Calculations on MnCl$_{2}$F (space group C2/c) with r2SCAN+U+rVV10 yield a unit cell volume of 314.6 Å³, a number of atoms in the cell of 16 and a volume per atom of 19.66 Å³. With PET-MAD-S 1.6 (machine-learned potential), we obtain for AlLaSi$_{2}$ (space group P$\bar{3}$m1) a unit cell volume (8 atoms) of 174.4 Å³. Calculations on CrB (space group Pnma) with r2SCAN meta-GGA yield a conventional cell volume (8 atoms) of 67.60 Å³ and a volume per atom of 8.450 Å³. Calculations on MnAgIn2SeS3 (space group Cm) with DFT (PBEsol) yield a volume of the unit cell (16 atoms) of 389.0 Å³. With DFT-LDA, we obtain for In$_{3}$Se (space group Imm2) (remark: doubtful: it relaxed to a cell whose proportions differ from the given one's by over 8%) a cell volume V (Z = 2) of 202.7 Å³. Calculations on MoW$_{2}$O$_{9}$ (space group Cmmm) with SevenNet-l3i5 (machine-learned potential) yield a cell volume of 375.2 Å³, a number of atoms in the cell of 24 and a volume per atom of 15.63 Å³. With r2SCAN+rVV10, we obtain for RuY$_{3}$Sb$_{6}$ (space group P1) a unit cell volume (80 atoms) of 2194 Å³. Calculations on NbS$_{2}$ (space group P6$_{3}$/mmc) with GFN1-xTB (tight binding) (remark: doubtful: it relaxed to a cell whose proportions differ from the given one's by over 8%) yield a cell volume of 185.4 Å³ and a number of formula units Z of 4. With SevenNet-l3i5 (machine-learned potential), we obtain for Ir$_{2}$PbS$_{6}$ (space group P$\bar{3}$1m) a unit cell volume of 194.7 Å³ and a number of formula units Z of 1. With DFT (PBE), we obtain for ordered ZnSe$_{0.5}$Te$_{0.5}$ (space group P3m1) a unit cell volume (4 atoms) of 105.7 Å³. With r2SCAN meta-GGA, we obtain for WAl$_{2}$O$_{6}$ (space group Pbcn) a unit cell volume of 341.3 Å³, a number of formula units Z of 4 and a volume per atom of 9.480 Å³. With r2SCAN meta-GGA, we obtain for Nb$_{2}$P (space group Pnma) a conventional cell volume (12 atoms) of 190.2 Å³. Calculations on HgHfTe$_{2}$ (space group R$\bar{3}$m) with SCAN yield a volume of the conventional unit cell (hexagonal axes) of 443.8 Å³ and a number of formula units Z of 3. With r2SCAN+rVV10, we obtain for CO$_{2}$ (space group Pa$\bar{3}$) a unit cell volume of 161.2 Å³ and a number of atoms in the cell of 12. With PET-OMat-S (machine-learned potential), we obtain for SnTiZr (space group I4/mmm) a unit cell volume of 252.9 Å³ and a number of atoms in the cell of 12. With r2SCAN meta-GGA, we obtain for PbAs$_{2}$O$_{6}$ (space group P$\bar{3}$1m) a volume of the conventional unit cell (9 atoms) of 114.5 Å³.